DFT results

With PET-MAD-S 1.6 (machine-learned potential), we obtain for Ti4N3 (R-3m, #166) a unit cell volume (hexagonal axes) of 225.5 Å³ and a number of atoms in the cell of 21.